Calculated properties

## orthorhombic SrSnO<sub>3</sub> (strontium stannate) (space group Imma, orthorhombic)
r2SCAN results
cell volume: 265.3 Å³
number of formula units Z: 4

## monoclinic V<sub>3</sub>WO<sub>10</sub> (space group Pm, monoclinic)
r2SCAN results
cell volume (Z = 1): 175.1 Å³

## triclinic SrIn<sub>2</sub>GeO<sub>6</sub> (space group P-1, triclinic)
r2SCAN results
cell volume (40 atoms): 555.6 Å³
volume per atom: 13.89 Å³

## rhombohedral PZO (space group R3c, rhombohedral)
PBEsol results
remark: doubtful
cell volume (hexagonal axes, 30 atoms): 426.6 Å³
volume per atom: 14.22 Å³

## tetragonal Li<sub>2</sub>InGaTe<sub>4</sub> (space group I-4, tetragonal)
SCAN+rVV10 results
cell volume: 496.7 Å³
number of formula units Z: 2

## W2Mo (space group P-3m1)
PET-OMat-S (machine-learned potential) results
cell volume: 48.13 Å³
number of formula units Z: 1
volume per atom: 16.04 Å³

## monoclinic Rb<sub>3</sub>RhF<sub>6</sub> (space group C2/m, monoclinic)
r2SCAN results
cell volume: 373.6 Å³
number of formula units Z: 2

## orthorhombic RuAl<sub>2</sub> (space group Pnma, orthorhombic)
PBEsol results
cell volume: 165.7 Å³
number of atoms in the cell: 12
volume per atom: 13.81 Å³

## Ta4BTe5 (space group C2/m)
r2SCAN results
cell volume (20 atoms): 462.2 Å³

## monoclinic Ag<sub>3</sub>Ni<sub>2</sub>F<sub>7</sub> (space group Cm, monoclinic)
r2SCAN+U results
cell volume: 304.1 Å³
number of atoms in the cell: 24

## tetragonal Hf<sub>2</sub>ZrCuN (space group P4/mmm, tetragonal)
HSE06 results
cell volume (5 atoms): 83.75 Å³
volume per atom: 16.75 Å³

## monoclinic BaSrY<sub>2</sub>Al<sub>2</sub>Ti<sub>2</sub>O<sub>12</sub> (space group Cm, monoclinic)
r2SCAN results
cell volume: 449.2 Å³
number of atoms in the cell: 40
volume per atom: 11.23 Å³

## MgSnZn2O4 (space group P1)
SevenNet-l3i5 (machine-learned potential) results
cell volume: 110.6 Å³
number of formula units Z: 1

## tetragonal SrAg<sub>2</sub>Si<sub>2</sub> (space group I4/mmm, tetragonal)
SevenNet-0 (machine-learned potential) results
cell volume: 206.5 Å³
number of atoms in the cell: 10

## tetragonal BaAl<sub>2</sub>Ge<sub>2</sub> (space group I4/mmm, tetragonal)
PBEsol results
cell volume (10 atoms): 225.4 Å³

## trigonal BeZn<sub>2</sub>Se<sub>3</sub> (space group P3m1, trigonal)
PBEsol results
cell volume: 123.2 Å³
number of formula units Z: 1

## triclinic Ga<sub>5</sub>Al<sub>3</sub>N<sub>8</sub> (space group P1, triclinic)
PET-MAD-S 1.6 (machine-learned potential) results
cell volume (16 atoms): 176.2 Å³
volume per atom: 11.02 Å³

## MgCdZnO3 (space group P3m1)
PBEsol results
cell volume (Z = 1): 64.08 Å³

## trigonal Pd<sub>9</sub>CdIn<sub>2</sub> (space group P-3m1, trigonal)
r2SCAN+rVV10 results
cell volume (12 atoms): 188.6 Å³
volume per atom: 15.72 Å³

## tetragonal MgPd<sub>5</sub>P<sub>4</sub> (space group P4/mbm, tetragonal)
r2SCAN+rVV10 results
cell volume: 307.8 Å³
number of formula units Z: 2
volume per atom: 15.39 Å³

## monoclinic TaWCN (space group Cm, monoclinic)
PET-MAD-S 1.6 (machine-learned potential) results
cell volume (Z = 4): 171.3 Å³

## Ga4SbAs3 (space group R3m)
PBE results
cell volume (hexagonal axes): 607.9 Å³
number of atoms in the cell: 24
volume per atom: 25.33 Å³

## Ca3SnTe4 (space group I-42m)
PET-OMAD-S (machine-learned potential) results
cell volume: 694.6 Å³
number of formula units Z: 2

## orthorhombic BaMgAg<sub>2</sub>Zn (space group Imm2, orthorhombic)
HISS results
cell volume: 255.3 Å³
number of atoms in the cell: 10
volume per atom: 25.53 Å³

## rhombohedral ZrSi<sub>3</sub>O<sub>8</sub> (space group R3m, rhombohedral)
PBEsol results
cell volume (hexagonal axes, 36 atoms): 723.5 Å³
volume per atom: 20.10 Å³

## BaPtSi3 (space group I4mm)
r2SCAN results
cell volume: 197.3 Å³
number of formula units Z: 2

## monoclinic Y<sub>4</sub>AsO<sub>4</sub>Cl (space group P2/m, monoclinic)
PBE results
cell volume (10 atoms): 174.3 Å³

## trigonal MgHg<sub>5</sub>S<sub>2</sub>Te<sub>4</sub> (space group P3m1, trigonal)
PBEsol+D3 results
cell volume (Z = 1): 353.7 Å³
volume per atom: 29.47 Å³

## MoRe2B6 (space group R-3m)
r2SCAN results
cell volume (hexagonal axes, Z = 6): 491.4 Å³

## Hf3C2Sb2 (space group R-3m)
r2SCAN results
cell volume (hexagonal axes): 400.3 Å³
number of atoms in the cell: 21
volume per atom: 19.06 Å³

## tetragonal RbCaScN<sub>2</sub> (space group P-4m2, tetragonal)
r2SCAN results
cell volume: 118.5 Å³
number of atoms in the cell: 5
volume per atom: 23.70 Å³

## B2 NiSi (space group Pm-3m)
PBEsol results
cell volume (2 atoms): 22.08 Å³